First-principles data

DFT (r2SCAN) run on Sc4IrPd2Sn (R-3m) finished: formation energy = -0.91 eV atom⁻¹
DFT (r2SCAN) run on Al2GaAuLa (Imm2, #44) finished: formation energy = -0.71 eV atom⁻¹
DFT (r2SCAN) run on Ga3CoZr3 (C2/m, #12) finished: formation energy = -0.60 eV atom⁻¹
DFT (r2SCAN) run on Ce0.375Zr0.625O2 (P42/nmc, #137), random alloy finished: formation energy = -3.68 eV atom⁻¹
DFT (r2SCAN) run on Ru5MgSc4 (P4/mmm, #123) finished: formation energy = -0.39 eV atom⁻¹
r²SCAN-L run on Bi5As4Te (Immm, #71) (remark: doubtful: it includes the strain energy of another functional's geometry) finished: formation energy = 0.00 eV atom⁻¹
hybrid DFT (HSE06) run on In2Hg2Sr (I4/mmm, #139) finished: formation energy = -0.40 eV atom⁻¹
SevenNet-l3i5 (machine-learned potential) run on murchisite (Cr5S6) (P-31c, #163) (remark: not the ground state) finished: formation energy = -0.64 eV atom⁻¹
DFT-PBEsol run on Ru4CuAl3 (R-3m) finished: formation energy = -0.35 eV atom⁻¹
DFT (r2SCAN) run on Zn5Ga12Al2 (C2/m) finished: formation energy = 0.11 eV atom⁻¹
DFT (r2SCAN) run on AlFe3SiGe (Pmma, #51), superlattice period 2 + 2 finished: formation energy = -0.08 eV atom⁻¹
DFT (r2SCAN) run on ZrHfCTe (R3m, #160) finished: formation energy = -0.99 eV atom⁻¹
r²SCAN+rVV10 run on PbCl3F4 (P-1, #2) finished: formation energy = -1.34 eV atom⁻¹
DFT (r2SCAN) run on VNbLu2O8 (I-4, #82) finished: formation energy = -3.36 eV atom⁻¹
DFT (r2SCAN) run on CsTiO5As (Pna21, #33) finished: formation energy = -2.34 eV atom⁻¹
r²SCAN+rVV10 run on AuK4I3 (Cmmm, #65) finished: formation energy = -1.30 eV atom⁻¹
DFT (r2SCAN) run on Ag2VO6P (C2/m, #12) finished: formation energy = -1.82 eV atom⁻¹
DFT (r2SCAN) run on Al3MnGe (Imm2, #44) finished: formation energy = -0.09 eV atom⁻¹
hybrid DFT (HSE06) run on CoGa2O4 (Fd-3m) finished: formation energy = -1.87 eV atom⁻¹
DFT (r2SCAN) run on AuGe13Si17P (P1, #1) finished: formation energy = 0.03 eV atom⁻¹
DFT-PBEsol run on Ti2La2SiO9 (C2/m, #12) finished: formation energy = -3.31 eV atom⁻¹
DFT (r2SCAN) run on Y5Si2Te (I4/mcm) finished: formation energy = -0.87 eV atom⁻¹
r²SCAN+rVV10 run on Sn3Se2I2 (C2/m) finished: formation energy = -0.45 eV atom⁻¹
DFT (r2SCAN) run on Fr2NaAcF6 (Fm-3m) finished: formation energy = -3.49 eV atom⁻¹